Calculated properties

With r2SCAN shifted to the HSE06 gap, we obtain for MgCd2PuO6 [R3, #146] a theoretical E_onset − Eg of 0.03 eV, a direct absorption edge (α = 10 μm⁻¹) of 3.80 eV, a coefficient of direct absorption for 589 nm light of 0.00 per μm and an ideal PCE at 0.5 μm absorber thickness (direct transitions only) of 6.5 %. Calculations on BaMn2O4 [P21/m] with r2SCAN yield a phonon mean-free-path at a normalised accumulated thermal conductivity of 0.5 at 300 K (Peierls–Boltzmann equation, r²SCAN) of 8.6 nm and a proportion of heat-carrying phonon scattering due to four-phonon interactions in an r2SCAN BTE calculation at 300 K of 11.9 %. Calculations on Ti5Pt3 [P-4m2, #115] with WC yield a DOS near EF (about ±0.2 eV) of 0.800 states/eV per atom. Calculations on FeBPO4(OH)2 [P3_221, #154] with r2SCAN+U yield a net magnetization of 0.45 T. With HSE06, we obtain for FrScTe2 [P6_3/mmc, #194] a volume of 37 Å³/atom. With r2SCAN, we obtain for Sc4IrCu3 [R-3m, #166] a reflectance at a wavelength of 450 nm of 35 %, a reflectance at a wavelength of 550 nm of 39 %, a reflectance at a wavelength of 633 nm of 46 % and a reflectance at a wavelength of 650 nm of 47 %. With r2SCAN, we obtain for HoOsB4 [Pbam, #55] a C11 of 527 GPa, a C12 of 115 GPa, a C13 of 120 GPa, a C22 of 525 GPa, a C23 of 121 GPa and a C33 of 480 GPa. Calculations on Sr8PtIn2 [C2/m, #12] with r2SCAN yield a normalized volume derivative of the magnetic moment, (V/M)(dM/dV) of 0.69 and a bulk modulus −V(∂P/∂V) of 21.1 GPa. With r2SCAN+rVV10, we obtain for a sheet of NbSe2IBr [P-1] (2 layers) a cleavage energy Ecl of 0.3 J m⁻². Calculations on a cubic SiGe(110)/tetragonal Si3Ge(112) [diamond structure (110)] stack with r2SCAN+rVV10 yield an ideal work of adhesion of 3.32 J m⁻², a closest atomic contact across the interface of 2.35 Å and a dipole at the interface of 0.14 eV. Calculations on ordered Sr0.5Ca1.5MnO4 [P4mm, #99] with r2SCAN+U yield a total magnetic moment per atom of 0.0 μ_B/atom. Calculations on the P 2p core level of BaMn2(P2O7)2 [P-1] (reference: CoP, in space group 62) with r2SCAN yield a binding energy relative to the valence band maximum of 132.16 eV, a shift in binding energy of 2.66 eV, an initial-state CLS of 0.12 eV and a screening contribution to the core-level shift of 2.53 eV.